Computed values

Crystal  Symmetry  System  Method  Result  experiment
Ca4TiN4  P-1  Ca vacancy, site 2i at 0.26 0.77 0.52, in the growth that favours it most  r²SCAN with HSE06 band edges  defect formation energy at the valence band maximum (q = +1) 3.71 eV; defect formation energy at the valence band maximum (q = -1) 4.69 eV; defect formation energy at the valence band maximum (q = -2) 5.41 eV  -
triclinic C7H6N4O  P-1  -  r²SCAN+D3(BJ)  ΔH_f 0.07 eV atom⁻¹  -
orthorhombic gallium oxide Ga2O3  Pbcn  -  HSE06  theoretical minimum direct band gap 4.49 eV; calculated density 6.65 g/cm³; E_hull (compound itself excluded from the hull) 92 meV per atom  Ga2O3 (corundum, R-3c): density 6.44 g/cm³ (calculated from unit cell); Ga2O3 (β, C2/m): smallest direct gap 4.9 eV (ARPES)
monoclinic potassium cerium mercury selenide K3Ce3HgSe8  C2/m  -  r²SCAN+rVV10  volume 31.3 A^3/atom  -